BaPt2S3 (space group P41212, #92), F dopant on a S site, Wyckoff site 8b, x = 0.17, y = 0.26, z = 0.75, growth conditions minimizing the defect formation energy by r²SCAN with HSE06 band edges (remark: further charges may be stable) -> defect formation energy of the +1 charge state for EF at the valence band edge 1.45 eV, defect formation energy of the 0 charge state for EF at the valence band edge 2.44 eV, defect formation energy of the -1 charge state for EF at the valence band edge 3.29 eV
stannite copper cadmium germanium selenide, Ge-site vacancy, Δμ at the growth limit of lowest defect ΔHf by r²SCAN with HSE06 band edges -> defect formation energy of the +2 charge state for EF at the valence band edge 2.54 eV, defect formation energy of the -2 charge state for EF at the valence band edge 4.04 eV, defect formation energy of the -3 charge state for EF at the valence band edge 5.35 eV
CdCu2GeSe3Te (space group Cm, #8), Cd-site vacancy, Δμ at the growth limit of lowest defect ΔHf by r²SCAN+rVV10 with HSE06 band edges -> defect formation energy of the 0 charge state for EF at the valence band edge 1.48 eV, defect formation energy of the -1 charge state for EF at the valence band edge 1.52 eV, defect formation energy of the -2 charge state for EF at the valence band edge 1.68 eV
Cd3ZnS4 (space group P-43m), interstitial Cd, in the growth that favours it most by r²SCAN with HSE06 band edges (remark: further charges may be stable) -> defect formation energy of the 0 charge state for EF at the valence band edge 2.83 eV
zirconium(IV) molybdate (space group C2/m, #12), Cl dopant on an O site, most favourable growth environment for this defect, position 4i, (x, y, z) = (0.39, 0, 0.63) by r²SCAN+rVV10 with HSE06 band edges -> defect formation energy of the +1 charge state for EF at the valence band edge -1.85 eV, defect formation energy of the 0 charge state for EF at the valence band edge 1.53 eV, defect formation energy of the -1 charge state for EF at the valence band edge 6.00 eV
gallium monoarsenide, Na at an interstitial site, Δμ at the growth limit of lowest defect ΔHf by r²SCAN with HSE06 band edges -> defect formation energy of the +1 charge state for EF at the valence band edge 0.53 eV, defect formation energy of the 0 charge state for EF at the valence band edge 1.88 eV
cubic antiperovskite Ca3GeO (space group Pm-3m), La on Ca's site, in the growth that favours it most by r²SCAN with HSE06 band edges (remark: further charges may be stable) -> defect formation energy of the +1 charge state for EF at the valence band edge 0.25 eV, defect formation energy of the 0 charge state for EF at the valence band edge 0.74 eV
CaBi2O4 (space group C2/c), interstitial Ca, in the growth that favours it most by r²SCAN with HSE06 band edges -> defect formation energy of the +2 charge state for EF at the valence band edge -1.96 eV, defect formation energy of the +1 charge state for EF at the valence band edge 1.37 eV, defect formation energy of the 0 charge state for EF at the valence band edge 4.37 eV
AsI6MgRb (space group P312, #149), H at an interstitial site, Δμ at the growth limit of lowest defect ΔHf by r²SCAN+rVV10 with HSE06 band edges -> defect formation energy of the +1 charge state for EF at the valence band edge 0.13 eV, defect formation energy of the 0 charge state for EF at the valence band edge 1.31 eV, defect formation energy of the -1 charge state for EF at the valence band edge 2.77 eV
BaS3Sn (space group Pnma, #62), interstitial S, Δμ at the growth limit of lowest defect ΔHf by r²SCAN+rVV10 with HSE06 band edges -> defect formation energy of the +2 charge state for EF at the valence band edge 0.44 eV, defect formation energy of the +1 charge state for EF at the valence band edge 0.73 eV, defect formation energy of the 0 charge state for EF at the valence band edge 1.61 eV
CuGaLa2Se5 (space group Cmc21, #36), Se-site vacancy, at (0, 0.31, 0.34) on Wyckoff site 4a, growth optimized to form this defect by r²SCAN+rVV10 with HSE06 band edges -> defect formation energy of the +2 charge state for EF at the valence band edge -0.02 eV, defect formation energy of the +1 charge state for EF at the valence band edge 0.97 eV, defect formation energy of the 0 charge state for EF at the valence band edge 1.55 eV, defect formation energy of the -1 charge state for EF at the valence band edge 3.42 eV
dimagnesium tricarbide (space group C2/m, #12), Si dopant on a C site, at (0, 0, 0) on Wyckoff site 2a, growth optimized to form this defect by r²SCAN with HSE06 band edges -> defect formation energy of the 0 charge state for EF at the valence band edge 2.88 eV, defect formation energy of the -1 charge state for EF at the valence band edge 4.58 eV, defect formation energy of the -2 charge state for EF at the valence band edge 6.69 eV
SrCu2GeS4 (space group P3221), interstitial H, in the growth that favours it most by r²SCAN with HSE06 band edges -> defect formation energy of the +1 charge state for EF at the valence band edge 1.00 eV, defect formation energy of the 0 charge state for EF at the valence band edge 1.85 eV, defect formation energy of the -1 charge state for EF at the valence band edge 2.72 eV
GaAlN2 (space group I-42d), Al on Ga's site, in the growth that favours it most by r²SCAN with HSE06 band edges -> defect formation energy of the 0 charge state for EF at the valence band edge -0.01 eV
bismuth orthoborate (space group P21/c, #14), N dopant on an O site, Wyck. 4e, frac. coords 0.26 0.02 0.36, defect's lowest-energy growth limit by r²SCAN with HSE06 band edges -> defect formation energy of the +1 charge state for EF at the valence band edge 3.12 eV, defect formation energy of the 0 charge state for EF at the valence band edge 3.42 eV, defect formation energy of the -1 charge state for EF at the valence band edge 4.52 eV
MoO3 (space group Pna21), interstitial O, in the growth that favours it most by r²SCAN with HSE06 band edges (remark: further charges may be stable) -> defect formation energy of the 0 charge state for EF at the valence band edge 2.98 eV, defect formation energy of the -1 charge state for EF at the valence band edge 5.94 eV, defect formation energy of the -2 charge state for EF at the valence band edge 7.50 eV
double perovskite Ba2NbO6Tm, F dopant on an O site, Δμ at the growth limit of lowest defect ΔHf by r²SCAN with HSE06 band edges (remark: further charges may be stable) -> defect formation energy of the +1 charge state for EF at the valence band edge -3.09 eV
silicon(IV) selenide (space group P21/c, #14), O dopant on a Se site, Wyck. 4e, frac. coords 0.49 0.19 0.73, defect's lowest-energy growth limit by r²SCAN+rVV10 with HSE06 band edges -> defect formation energy of the 0 charge state for EF at the valence band edge 0.74 eV, defect formation energy of the -2 charge state for EF at the valence band edge 7.94 eV
gamma-trisilicon tetranitride, C dopant on a N site, Δμ at the growth limit of lowest defect ΔHf by r²SCAN with HSE06 band edges -> defect formation energy of the +3 charge state for EF at the valence band edge 0.15 eV, defect formation energy of the 0 charge state for EF at the valence band edge 2.93 eV, defect formation energy of the -1 charge state for EF at the valence band edge 4.78 eV
MgCd7O8 (space group P3m1), Cl on O's site, site 1b at 1/3 2/3 0.89, in the growth that favours it most by r²SCAN with HSE06 band edges (remark: further charges may be stable; Its formation energy is below zero at every Fermi level, so either the crystal takes up this defect in bulk, or a competing phase that would limit it isn't listed) -> defect formation energy of the +1 charge state for EF at the valence band edge -1.66 eV
BiSbTe3 (space group R3m), Bi on Sb's site, in the growth that favours it most by r²SCAN+rVV10 with HSE06 band edges -> defect formation energy of the 0 charge state for EF at the valence band edge -0.02 eV
BaSc2Si3O10 (space group P21/m), Zr on Sc's site, in the growth that favours it most by r²SCAN with HSE06 band edges -> defect formation energy of the +1 charge state for EF at the valence band edge -3.94 eV, defect formation energy of the 0 charge state for EF at the valence band edge 1.49 eV, defect formation energy of the -1 charge state for EF at the valence band edge 7.68 eV
ordered AgGaTe0.5S1.5 (space group C2, #5), F dopant on a S site, Wyckoff 4c, x = 0.25, y = 0.71, z = 0.7, in the chemical potential limit that most favors the defect by r²SCAN with HSE06 band edges -> defect formation energy of the +1 charge state for EF at the valence band edge 0.04 eV, defect formation energy of the 0 charge state for EF at the valence band edge 1.74 eV, defect formation energy of the -1 charge state for EF at the valence band edge 3.07 eV
strontium titanium trioxide (space group P4mm, #99), O-site vacancy, Wyckoff site 1b, x = 0.5, y = 0.5, z = 0.02, growth conditions minimizing the defect formation energy by r²SCAN with HSE06 band edges (remark: further charges may be stable; By its imaginary polar vibration the perfect crystal would distort at 0 K, and these numbers are for the undistorted form) -> defect formation energy of the +2 charge state for EF at the valence band edge -6.32 eV, defect formation energy of the +1 charge state for EF at the valence band edge -2.96 eV, defect formation energy of the 0 charge state for EF at the valence band edge 0.39 eV